tetragonal CuAg$_4$(100) slab (P4/nmm, #129), 8.6 Å film; PBEsol; E$_{vac}$ − E$_F$ 4.40 eV
CaScGa2Al2 (P-3m1); r2SCAN; E$_{form}$ -0.48 eV atom⁻¹